YLaC4 (Cmmm) was studied in r2SCAN, where its density of states N(E) averaged over approximately EF ± 0.4 eV equals 0.298 states/eV per atom, its maximum zone-centre vibrational frequency of the computational cell equals 1709 cm⁻¹ and its E_mix (ref. YC2 and LaC2, both I4/mmm) equals 49.42 meV atom⁻¹.